Computed values

monoclinic Ca2 Fe1 Nb1 O6 (P21/c) / r2SCAN+U / magnetic moment 0.00 μB/formula unit
rhombohedral Li2 Mo1 O6 Zr1 (R3) / r2SCAN+rVV10 / magnetic moment 0.00 μB/formula unit
1T-ZrS2 (P-3m1) / r2SCAN+rVV10 / magnetic moment 0.00 μB/formula unit
Cr2OTeCl2 (Pmm2) / rev-vdW-DF2 (remark: another spin order may be lower) / magnetic moment 6.55 μB/formula unit
orthorhombic Al1 Co4 Ga1 Ge1 In1 (Pmm2) / optB86b-vdW (remark: another spin order may be lower) / magnetic moment 1.75 μB/formula unit
hexagonal Ga1 Gd1 Ge1 (P-6m2) / DFT-r2SCAN (remark: other calculations of this phase find no net moment) / magnetic moment 7.05 μB/formula unit
tetragonal Ni34 O40 Tc3 (I4/mmm) / r2SCAN+U / magnetic moment 9.00 μB/formula unit
Ca2ErTaO6 (R3) / DFT-r2SCAN (remark: 4f moments left out) / magnetic moment 0.00 μB/formula unit
cubic Fe1 Mn1 (Pm-3m) / DFT-r2SCAN / magnetic moment 0.00 μB/formula unit
tetragonal Be1 Cd1 O4 Si1 (I-4) / DFT-r2SCAN / magnetic moment 0.00 μB/formula unit
tetragonal O4 Ta1 Tl1 (I41/a) / HSE06+D3 / magnetic moment 0.00 μB/formula unit
rhombohedral O8 Rh4 Y1 (R-3m) / DFT-r2SCAN / magnetic moment 1.00 μB/formula unit
α′-digallium trisulfide (Cc) / r2SCAN+rVV10 / magnetic moment 0.00 μB/formula unit
tetragonal dicobalt boride (Co2B) (I4/mcm) / vdW-DF-cx / magnetic moment 1.90 μB/formula unit
LaBN (Cmcm) / DFT-r2SCAN / magnetic moment 0.00 μB/formula unit
rhombohedral Co1 Hf1 O3 (R3c) / DFT-PBE / magnetic moment 0.00 μB/formula unit